First-principles data

CaF2-type cobalt disilicide by r2SCAN meta-GGA → middle principal plasma frequency normalised by the highest 1, total solar absorptance of a smooth, flat surface 42 %, luminous transmittance in daylight (200 nm film) 1 %, plasmonic figure of merit −ε′/ε″ at 555 nm 0.00, reflectance (555 nm) 25 %, polarised reflectance contrast ΔR at 555 nm 0 points